Calculated properties

Task: estimate the HSE06 result for In_Si in amorphous Si₃N₄ (mean over sites) (remark: this method failed its lab check in oxides; a learned potential made the glass; only 2 of 6 sites gave a value).
Answer: Hubbard correlation energy U_eff of the center with charge -2 -0.50 eV

Q: What does r2SCAN give for trigonal CdHg₂Cs₃F₉ (space group P3̄m1)?
A: The single-crystal elastic constant C11 is 88.8 GPa, the single-crystal elastic constant C12 is 46.3 GPa, the single-crystal elastic constant C13 is 50.5 GPa, the single-crystal elastic constant C33 is 84.6 GPa, the single-crystal elastic constant C44 is 25.3 GPa and the single-crystal elastic constant C14 is -5.9 GPa.

Q: What does PBEsol give for cubic NiMoNb₂ (space group Fm3̄m)?
A: The elastic constant C44 is 81.05 GPa, the ν (Hill average) is 0.370, the longitudinal acoustic velocity (polycrystalline average) is 5.673 km/s, the polycrystalline shear wave velocity is 2.575 km/s and the Debye temperature ΘD from the average sound velocity is 348.2 K.

Q: What does r2SCAN give for the (100) facet of tetragonal NbHf₄C₅ (space group I4/m) (3.6 Å film)?
A: The near-Fermi-level density of states (DOS, window half-width ≈ 0.2 eV) is 0.487 states/eV per atom.

Q: What does r2SCAN + spin-orbit coupling give for monoclinic ThK₂Ge₂O₆ (space group C2/m)?
A: The magnitude of the valence-band spin splitting is 0.00 meV, the VB spin-splitting coefficient α is 0.00 eV Å, the spin-splitting energy ΔE (CB) is 0.00 meV and the conduction band spin splitting parameter αc is 0.00 eV Å.

Q: What does HSE06 give for SrAl2Ge2O8 (space group P-3)?
A: The E_form is -2.6 eV/atom.

Q: What does r2SCAN give for monoclinic SnPt₂Ni₈ (space group C2/m)?
A: The net magnetization is 0.4 μB/atom.

Task: estimate the PBEsol+DMFT result for delafossite CoPdO₂ (space group R3̄m).
Answer: largest screened d-shell local moment in the paramagnetic phase 0.095 μB and max. instantaneous d moment 1.030 μB

Task: estimate the r2SCAN result for tetragonal ZnRhNiHf (space group I4̄m2).
Answer: density of states at the Fermi level with spin-orbit coupling 0.31 per eV per atom and E_coh with spin-orbit coupling 4.95 eV/atom

Task: estimate the r2SCAN with HSE06 band edges result for Oᵢ in monoclinic ordered Mg₀.₇₅Zn₀.₂₅O (space group Cm) (in the growth that favours it most).
Answer: energy of defect formation with the Fermi level at the gap centre 2.60 eV

Task: estimate the r2SCAN+U result for CuCoF4 (space group I4/mcm).
Answer: Nv at 300 K 1.1e+21 cm⁻³, splitting between the top valence band and the next same-spin band 0.00 eV and separation of the valence-band edges of the two spin channels 0.03 eV

Task: estimate the r2SCAN+U result for monoclinic Nb₂Mn₄O₉ (space group Cc).
Answer: dNN(Nb–O) 1.86 Å and dNN(Mn–O) 2.07 Å

Task: estimate the r2SCAN result for orthorhombic Mn₅B₆ (space group Cmmm).
Answer: CIELAB lightness 77, a* coordinate in CIELAB color space 0.00, b* coordinate in CIELAB colour space 3 and C*ab 3

Q: What does HSE12 give for the (112̄0) facet of trigonal InCuAg₄ (space group P3m1) (8.8 Å film) (remark: doubtful: it includes the strain energy of another functional's geometry)?
A: The specific surface energy is 0.7 J/m².

Q: What does r2SCAN+rVV10 with HSE06 band edges give for F-43m ZnS(100) on Cmc21 SrBi2Ta2O9(100)?
A: The valence band offset Ev(ZnS) − Ev(SrBi₂Ta₂O₉) is 1.39 eV and the conduction band offset Ec(ZnS) − Ec(SrBi₂Ta₂O₉) is 1.06 eV.

Q: What does r2SCAN+U give for Rb2NiF4 (space group I4/mmm) (at 300 K)?
A: The κL,a is 3.5 W m⁻¹ K⁻¹, the lattice thermal conductivity κl in the b direction is 3.5 W m⁻¹ K⁻¹ and the κph ∥ c is 2.0 W m⁻¹ K⁻¹.

Q: What does r2SCAN give for cubic Pb₄Cs₃F₁₂ (space group Im3̄m)?
A: The Pb 6s partial density of states at the Fermi level per eV per Pb atom is 0.29, the Pb 6p partial density of states at the Fermi level per eV per Pb atom is 0.028 and the F 2p partial density of states at the Fermi level per eV per F atom is 0.13.

Q: What does r2SCAN0 give for zero-dimensional perovskite Cs4PbBr6 (space group R-3c) (remark: the highest of several in any direction)?
A: The zone-centre longitudinal optic mode frequency is 128 1/cm.

Q: What does r2SCAN+rVV10 give for tetragonal Cu₂TeBr (space group P4mm)?
A: The σ_abs/V for a small spherical nanoparticle in water at λ = 400–700 nm is 16 μm²/μm³ and the σ_abs/V for a small spherical nanoparticle in water at λ = 700–1350 nm is 17 μm²/μm³.

Q: What does r2SCAN give for hexagonal Fe₃V₂Ge (space group P6₃/mmc)?
A: The electric field gradient (EFG) Vzz at vanadium nuclei is -0.48 ×10²¹ V/m², the asymmetry parameter η of the V EFG tensor is 0.00, the V quadrupolar coupling constant CQ (absolute value) is 0.606 MHz, the highest V NQR frequency is 0.130 MHz, the electric field gradient (EFG) Vzz at iron nuclei is -7.61 ×10²¹ V/m² and the asymmetry parameter η of the Fe EFG tensor is 0.10.

Q: What does r2SCAN+D3(BJ) give for a 2D sheet of monoclinic RhNb₂S₆ (space group C2/m) (1 layer)?
A: The cleavage energy Ecl is 0.4 J/m².

Q: What does r2SCAN give for Cu migration by the interstitial mechanism in C (diamond-cubic, charge 0, unpaired electrons: 1)?
A: The ΔEm for three-dimensional migration is 0.24 eV.

Q: What does r2SCAN give for LaPaN2Se (space group I4mm)?
A: The E_above_hull is 48 meV/atom, the E_coh is 6.52 eV/atom, the crystallographic density Dx is 8.08 g/cm^3 and the ΔHf (incl. SOC) is -2.053 eV/atom.

Task: estimate the vdW-DF3-opt2 result for rhombohedral CrTiC₂ (space group R3m).
Answer: near-Fermi-level density of states (DOS, window half-width ≈ 0.2 eV) 0.081 states/eV per atom

Task: estimate the r2SCAN result for orthorhombic MnYS₃ (space group Pnma).
Answer: E_form -1.6 eV/atom

Q: What does r2SCAN+D3(BJ)+SOC give for 1T-VBr₂ (remark: not the ground state)?
A: The net magnetization is 1.0 μB/atom.

Task: estimate the PBEsol result for ScSn2TaO6 (space group Amm2).
Answer: E_form -2.4 eV/atom

Task: estimate the r2SCAN+rVV10 with HSE06 band edges result for the Si(110) [Fd3̄m]/RuSi(110) [P2₁3] heterojunction.
Answer: valence band offset Ev(Si) − Ev(RuSi) -0.211 eV and conduction band offset Ec(Si) − Ec(RuSi) 0.209 eV

Task: estimate the r2SCAN result for sodium hopping between interstitial positions in β-Ga₂O₃ (space group C2/m) (singly positive).
Answer: migration energy along [0 1 0] 0.38 eV, upper-bound estimate of the (2 0 1̄) in-plane migration energy barrier 1.51 eV and upper limit of the migration energy for three-dimensional diffusion 1.67 eV

Q: What does HSE06 give for rhombohedral RhBaF₆ (space group R3̄)?
A: The theoretical energy band gap is 2.2 eV.

Task: estimate the rVV10 result for rhombohedral SnCu₂Cl₆ (space group R3).
Answer: frequency of the lowest Γ-point optical mode (negative values denote imaginary frequencies) 62.50 1/cm

Task: estimate the r2SCAN result for triclinic Nb₂Sr₆O₁₁ (space group P1).
Answer: K/μ 2.01, P-wave velocity VP 5.72 km/s, vt 3.12 km/s, Debye-averaged speed of sound 3.48 km/s, characteristic Debye temperature Θ 417 K and κph,min 1.1 W m⁻¹ K⁻¹